DFT results

formula & symmetry & system & method & remark & (+/-) charge transition level above the VBM [eV] & (+/-) charge transition level below the CBM [eV] \\
\hline
Hf$_3$O$_3$N$_2$ & Cm & H interstitial & DD-RSH-CAM & further charges may be stable & 3.48 & 1.75 \\